zinc blende magnesium sulphide (carriers: both) was studied in PBEsol, with the gap widened to HSE06's, where its high-frequency dielectric constant with the band gap corrected to the HSE06 value equals 3.7 and its ε_static (Eg widened to the HSE06 value) equals 6.3.
Within DFT-r2SCAN, Y3Pd12Sb (P4/mmm) is found to have a resistivity–mean free path product along the worst axis of 35.1 ×10⁻¹⁶ Ω m².
ZnNi9O10 (P-1) was studied in r²SCAN+U, where its average on-site harmonic force constant for zinc equals 146 N/m, its average on-site harmonic force constant for nickel equals 203 N/m and its average on-site harmonic force constant for oxygen equals 169 N/m.
The point defect N(O) (site 2 of 3) in monoclinic V2HfSrO8 (C2/m, monoclinic) (1 in 32) was studied in DFT-r2SCAN, where its energy of substitution equals 5.31 eV.
Within DFT-r2SCAN, hexagonal PtFe3Sc2 (P63/mmc, hexagonal) is found to have a λ at the reflectance dip of 440 nm and a R_min at the reflectivity dip of 48 %.
rhombohedral GeAs2Te4 (R-3m, rhombohedral) (-2% uniaxial strain along [11-20]) was studied in DFT-HSE06, where its calculated bandgap energy equals 0.28 eV.
monoclinic ScNa4SbO6 (C2, monoclinic) was studied in DFT-r2SCAN, where its vibrational Helmholtz energy A_vib at 50 K equals 61 meV atom⁻¹, its vibrational Helmholtz energy A_vib at 100 K equals 60 meV atom⁻¹, its vibrational Helmholtz energy A_vib at 200 K equals 52 meV atom⁻¹, its vibrational Helmholtz energy A_vib at 298 K equals 36 meV atom⁻¹, its vibrational Helmholtz energy A_vib at 600 K equals -50 meV atom⁻¹ and its vibrational Helmholtz energy A_vib at 1000 K equals -221 meV atom⁻¹.
Within DFT-r2SCAN, hexagonal NiWP (P-62m, hexagonal) is found to have an elastic stiffness constant C11 of 414 GPa, an elastic stiffness constant C12 of 231 GPa, an elastic stiffness constant C13 of 211 GPa, an elastic stiffness constant C33 of 334 GPa and an elastic stiffness constant C44 of 101 GPa.
Within DFT-HSE06, NaAuS3 (C2/c) is found to have a calculated smallest direct band-gap energy Eg,dir of 2.73 eV, a calculated band gap in the presence of spin-orbit coupling of 2.32 eV and a calculated lowest direct bandgap including spin-orbit interaction of 2.70 eV.
monoclinic TiIn2MgNa4Se2S6 (C2/m, monoclinic) was studied in G0W0@r²SCAN, where its minimum direct gap from r²SCAN-based G₀W₀ equals 2.13 eV and its ΔEg (direct minus fundamental, G0W0 from r²SCAN) equals 0.08 eV.
Cs2NpF6 (P-3m1) was studied in r²SCAN+U, where its E_form equals -3.60 eV/atom.
Within r²SCAN+rVV10, amorphous Hf–Lu–Al–O–N (20.8 at.% Hf, 15.8 at.% Lu, 5 at.% Al, 29.2 at.% O and 29.2 at.% N) (remark: a learned potential made the glass; this method failed its lab check; its conductivities tend to be low) is found to have an Allen-Feldman thermal conductivity at 100 K of 0.369 W/m-K, an Allen-Feldman thermal conductivity at 150 K of 0.490 W/m-K, an Allen-Feldman thermal conductivity at 200 K of 0.585 W/m-K, an Allen-Feldman thermal conductivity at 250 K of 0.655 W/m-K, an Allen-Feldman thermal conductivity at 400 K of 0.772 W/m-K and an Allen-Feldman thermal conductivity at 500 K of 0.808 W/m-K.
amorphous Ta0.9Zr0.1O1.49N0.64/GaN was studied in r²SCAN with hybrid band edges (remark: a learned potential made the glass; this method failed a lab check: barrier for electrons), where its conduction-band offset (insulator minus the semiconductor) equals 0.576 eV.
triclinic In4Cu3AgTe8 (P1, triclinic) was studied in r²SCAN+rVV10, where its E above hull equals 2 meV atom⁻¹, its cohesive energy per atom equals 3.21 eV/atom, its volumetric mass density equals 6.02 g/cm^3 and its spin-orbit-corrected formation energy per atom equals -0.322 eV/atom.
Within r²SCAN+rVV10, Re2O5(SO4)2 (Pba2) is found to have a S NQCC (absolute value) of 11.2 MHz and a position of the highest-frequency peak in the sulfur NQR spectrum of 6.03 MHz.
tetragonal ordered Mg0.5Cd0.5Se (I-42d, tetragonal) was studied in r²SCAN+rVV10, where its average on-site harmonic force constant for magnesium equals 100 N/m, its average on-site harmonic force constant for cadmium equals 90 N/m and its average on-site harmonic force constant for selenium equals 116 N/m.
Within r²SCAN+U shifted to the HSE06 gap, cubic TiMnSr2O6 (Pm-3m, cubic) is found to have a static refractive index n(0) of 2.38, a high-frequency dielectric constant of 5.68, a RI at 589 nm of 2.59, a direct absorption onset at α = 1 μm⁻¹ of 2.45 eV, a calculated absorption edge offset above Eg of 0.50 eV and a direct absorption onset at α = 10 μm⁻¹ of 2.84 eV.
The point defect O(F) in rhombohedral W2Ag3Na3O6F6 (R-3, rhombohedral) (in equilibrium with the phases into which the crystal would decompose) was studied in r²SCAN with HSE06 band edges (remark: further charges may be stable), where its ΔEf(q = 0) with the Fermi energy at the VBM equals 1.10 eV and its ΔEf(q = -1) with the Fermi energy at the VBM equals 2.38 eV.
cubic AmSr6O8 (Fm-3m, cubic) was studied in DFT-r2SCAN, where its principal EFG component Vzz at the Sr site equals 5.57 ×10²¹ V/m², its EFG asymmetry parameter η at the Sr site equals 0.93, its Sr NQCC (absolute value) equals 41.1 MHz and its position of the highest-frequency peak in the strontium NQR spectrum equals 6.34 MHz.
tetragonal SnAlCuSe4 (I-4, tetragonal) was studied in HSE06 + spin-orbit coupling, where its intrinsic Seebeck coefficient at 900 K with DOS scattering equals -816 μV K⁻¹.
Within r²SCAN+rVV10, monoclinic CdSeHBr (C2/m, monoclinic) (remark: elastically unstable) is found to have an elastic stiffness constant C44 of 3.3 GPa, an elastic stiffness constant C55 of 7.3 GPa, an elastic stiffness constant C66 of -2.3 GPa, an elastic stiffness constant C15 of -2.9 GPa, an elastic stiffness constant C25 of -1.3 GPa and an elastic stiffness constant C35 of -4.1 GPa.
Within r²SCAN+rVV10, tetragonal CuW5 (P4/mmm, tetragonal) is found to have a V/N of 15.1 A^3/atom.
Within DFT-HSE06, the point defect Co(Fe) in rhombohedral FeLiO3 (R-3, rhombohedral) (1 in 8) is found to have a calculated largest Eg near the Fermi energy of 2.073 eV, a calculated HOMO-LUMO gap of 2.073 eV, a net spin magnetic moment per cell of 1 μ_B and a largest local magnetic moment (spin contribution) of 2.766 μ_B.
Tl2Ag5F12 (P-1) was studied in DFT-r2SCAN, where its E above hull equals 39 meV atom⁻¹, its cohesive energy per atom equals 3.06 eV/atom, its volumetric mass density equals 6.94 g/cm^3 and its spin-orbit-corrected formation energy per atom equals -1.516 eV/atom.